DFT results

With MACE-MPA-0 (machine-learned potential), we obtain for NbZrMo4 in F-43m a unit-cell volume (24 atoms) of 423.2 Å³. Calculations on trigonal CdZrTeO6 in P312 with r2SCAN meta-GGA yield a unit-cell volume of 118.5 Å³, a number of formula units Z of 1 and a volume per atom of 13.17 Å³. Calculations on SrPbH4 in P4/nmm with PET-MAD-S 1.6+D3(BJ) (machine-learned potential) yield a unit-cell volume of 174.4 Å³ and a number of atoms in the cell of 12. With SevenNet-l3i5 (machine-learned potential), we obtain for triclinic K6B2SbAsP2 in P1 a unit-cell volume (12 atoms) of 390.1 Å³ and a volume per atom of 32.51 Å³. Calculations on trigonal YZr2N3 (yttrium zirconium nitride) in P-3m1 with r2SCAN+D3(BJ)-ATM yield a unit-cell volume of 76.10 Å³ and a number of atoms in the cell of 6. With DFT (PBE), we obtain for beta-MoSi2 in P6222 a unit-cell volume (Z = 3) of 121.8 Å³. Calculations on rhombohedral YScAl2O6 (yttrium scandium aluminum oxide) in R-3 with r2SCAN meta-GGA yield a unit-cell volume (hexagonal axes) of 351.7 Å³ and a number of formula units Z of 3. Calculations on tetragonal Fr2AgAsBr6 in P4mm with r2SCAN+rVV10 yield a unit-cell volume (10 atoms) of 330.9 Å³. Calculations on SiC in P-6m2 with PET-MAD-S 1.6 (machine-learned potential) yield a unit-cell volume of 43.21 Å³ and a number of formula units Z of 2. Calculations on B3NAsSb in P3m1 with PET-MAD-S 1.6 (machine-learned potential) yield a unit-cell volume (12 atoms) of 152.2 Å³. Calculations on triclinic VSbF10 in P-1 with r2SCAN+rVV10 yield a unit-cell volume of 342.7 Å³ and a number of formula units Z of 2. Calculations on 9R Cu with r2SCAN+D3(BJ) yield a unit-cell volume (hexagonal axes, 9 atoms) of 100.4 Å³ and a volume per atom of 11.16 Å³. With HSE06 hybrid DFT, we obtain for orthorhombic Ga10Si2O19 in Cmc21 a unit-cell volume of 1474 Å³ and a number of formula units Z of 4. With r2SCAN meta-GGA, we obtain for layered hexagonal AlN in P63/mmc a unit-cell volume of 38.83 Å³ and a number of atoms in the cell of 4. Calculations on monoclinic CaMgAu2Sb2 (calcium magnesium gold antimonide) in Pm with r2SCAN meta-GGA yield a unit-cell volume (Z = 4) of 582.7 Å³. With DFT (PBEsol), we obtain for rhombohedral Ta-V-Mn compound Ta2V3Mn in R-3m a unit-cell volume (hexagonal axes, 18 atoms) of 254.5 Å³.